First-principles data

Mg3Al14O24 (space group Cm) was studied in r²SCAN, where its refractive index n for polarisation along θ = 85° from z, φ = 180° from x equals 1.707, its refractive index nb (E ∥ b) equals 1.715 and its refractive index n for polarisation along θ = 5° from z, φ = 0° from x equals 1.716.